Calculated properties

[DFT (PBEsol)] rhombohedral SnGa₆Pd₈Ge (space group R3, #146): cell volume (hexagonal axes) = 723.1 Å³, number of atoms in the cell = 48
[SCAN] monoclinic Al₂GaInP₄ (space group Cm, #8): cell volume (16 atoms) = 345.8 Å³
[MS0] rhombohedral Ti₂MgC (space group R3̄m, #166): cell volume (hexagonal axes, Z = 3) = 184.7 Å³, volume per atom = 15.39 Å³
[DFT (PBEsol)] orthorhombic Al₂SiO₅ (space group Cmcm, #63): cell volume = 297.6 Å³, number of formula units Z = 4
[r2SCAN meta-GGA] Ti12Ta8PdPt2Au9C16 (space group P-3m1): cell volume (Z = 1) = 619.2 Å³
[r2SCAN meta-GGA] monoclinic SnInNi₃S₂ (space group P2/m, #10): cell volume (Z = 2) = 226.0 Å³
[r2SCAN meta-GGA] tetragonal AlLaSrO₄ (space group I4mm, #107): cell volume (14 atoms) = 177.4 Å³
[DFT (PBEsol)] orthorhombic CaCO₃ (space group Pnma, #62): cell volume = 246.0 Å³, number of formula units Z = 4
[HISS+SOC] tetragonal Au₂BeGeO₄ (space group I4̄, #82): cell volume = 189.6 Å³, number of formula units Z = 2, volume per atom = 11.85 Å³
[MACE-MPA-0 (machine-learned potential)] tetragonal Mn₂La₂O₃Se₂ (space group I4/mmm, #139): cell volume (18 atoms) = 336.8 Å³
[r2SCAN meta-GGA] rhombohedral AlGa₃TlP₅ (space group R3m, #160): cell volume (hexagonal axes, Z = 3) = 647.9 Å³, volume per atom = 21.60 Å³
[PET-MAD-S 1.6 (machine-learned potential)] hexagonal SnGa₂CuN₄ (space group P6̄m2, #187): cell volume (Z = 1) = 96.33 Å³, volume per atom = 12.04 Å³
[HSE06 hybrid DFT] monoclinic Hg₄S₂SeTe (space group Cm, #8): cell volume = 464.9 Å³, number of formula units Z = 2
[r2SCAN meta-GGA] orthorhombic Al₂InPSb₂ (space group Imm2, #44): cell volume (12 atoms) = 335.1 Å³
[r2SCAN meta-GGA] tetragonal ZnIr₅Mg₂Si₂ (space group P4/mbm, #127): cell volume (20 atoms) = 293.2 Å³
[r2SCAN+D3(BJ)] Rb2PdH4 (space group P42/mnm): cell volume (14 atoms) = 285.3 Å³
[DFT (PBEsol)] InP: cell volume (Z = 4) = 202.7 Å³
[rev-vdW-DF2] trigonal Ge₂SbAsS₅ (space group P3m1, #156): cell volume = 190.9 Å³, number of atoms in the cell = 9
[r2SCAN0] rock salt RbF (space group Fm3̄m, #225): cell volume (Z = 4) = 176.8 Å³
[DFT (PBEsol)] trigonal Ti₂C (space group R3̄m, #166): cell volume (hexagonal axes, Z = 3) = 115.5 Å³
[RPBE+D3] tetragonal Li₂BrCl (space group P4/mmm, #123): cell volume = 76.22 Å³, number of formula units Z = 1
[r2SCAN meta-GGA] rhombohedral Be₁₇Y₂ (space group R3̄m, #166): cell volume (hexagonal axes, 57 atoms) = 584.2 Å³
[HSE06 hybrid DFT] SrZrN2 (space group R-3m): cell volume (hexagonal axes) = 173.5 Å³, number of formula units Z = 3
[DFT-LDA] monoclinic Al₃ScN₄ (space group Pm, #6): cell volume = 88.00 Å³, number of atoms in the cell = 8
[PBE+D3(BJ)] tetragonal ZnCa₂As₂ (space group I4/mmm, #139): cell volume = 272.8 Å³, number of formula units Z = 2
[SevenNet-0 (machine-learned potential)] hexagonal GaNiCr₄C₂ (space group P6̄m2, #187): cell volume = 85.61 Å³, number of formula units Z = 1, volume per atom = 10.70 Å³
[HSE06 hybrid DFT] triclinic Na₂S₂O₇ (space group P1, #1): cell volume (11 atoms) = 163.5 Å³
[PET-OMAD-S (machine-learned potential)] trigonal Cd₃S₂Se (space group P3m1, #156): cell volume (Z = 2) = 310.2 Å³
[r2SCAN meta-GGA] NbCu2 (space group Immm): cell volume (Z = 2) = 82.29 Å³, volume per atom = 13.71 Å³
[PET-OMat-S (machine-learned potential)] ZrNbAs (space group I4/mmm): cell volume (Z = 4) = 223.6 Å³
[DFT (PBEsol)] orthorhombic Hg₄MgSTe₄ (space group Imm2, #44): cell volume = 639.6 Å³, number of formula units Z = 2
[GFN1-xTB (tight binding)] orthorhombic Ti₃HfO₈ (space group Imm2, #44): cell volume = 474.4 Å³, number of formula units Z = 4